Simulation summary

crystal; space group; case; theory; remark; net spin moment [μB per atom]
Ti2NbAl2; Cmmm, #65; -; r²SCAN; -; 0.00
Rb6IF12; R-3, #148; -; r²SCAN; -; 0.05
YTa3O9; P21/m, #11; -; r²SCAN; -; 0.00
Ba4YCo3O12; C2/m, #12; -; r²SCAN; -; 0.20
MgBeTe2; I-42d, #122; -; HSE06; -; 0.00
Ti3Co2Cu; P4/mmm, #123; (001) biaxial strain, ε = +1.5%; r²SCAN; -; 0.17
CrTeBr; P3m1; -; r²SCAN+rVV10; -; 1.00
NdCu2BiO2Se2; P4mm, #99; -; HISS; -; 0.38
MnAuZn2; F-43m, #216; -; r²SCAN; -; 0.99
Nd2CoMnO6; C2/c, #15; -; r²SCAN+U; 4f moments left out; 0.60
Gd3AlO; Pm-3m; -; r²SCAN; -; 0.00
NdCu2GeP; I4mm; -; r²SCAN; -; 0.69
Ca2NiO3Br; P4/nmm, #129; -; r²SCAN+U+rVV10; -; 0.14
EuMoH5; P21/m, #11; -; r²SCAN; -; 1.00
KGaHf2O6; Cmcm; -; r²SCAN+rVV10; -; 0.00
Ba3Fe2O7; I4/mmm, #139; -; r²SCAN+U; -; 0.67
CsLiNbCl6; P-31c, #163; -; r²SCAN+rVV10; -; 0.11
Y3Mg2Pd2; Cmmm, #65; -; r²SCAN; -; 0.05
CoNbS2; P21/c, #14; -; r²SCAN; -; 0.00
CoRh; P-6m2; -; r²SCAN; -; 1.37
Ag2Cr2RhS6; C2/m, #12; -; r²SCAN; -; 0.45
Sc12AgAl3; P4/mmm, #123; -; r²SCAN; -; 0.42
Ti2Cr2C3; C2/m, #12; (001) facet, 14.4 Å thick film; LDA; -; 0.00
La3Th; Pm-3m, #221; -; r²SCAN; -; 0.00
Li4SrO; Pmmm, #47; -; r²SCAN; -; 0.00
Ba2CuMgCr2F14; C2/c, #15; -; r²SCAN+U; -; 0.25
FeCo2Ir6; P-31m, #162; -; LDA; not the ground state; 0.56
MoSi8As7S8; P1, #1; -; r²SCAN+rVV10; the magnetic order is undecided; 0.12
orthorhombic perovskite barium cerate; Pnma, #62; -; r²SCAN+U; -; 0.00
GdNiB5O10; P21/c; -; r²SCAN+U; -; 0.29
Rb2CrAgH6; P-3m1, #164; -; r²SCAN; -; 0.00
Mn2Ir5Rh5; Pmmm; 1 + 1 superlattice; WC; -; 0.31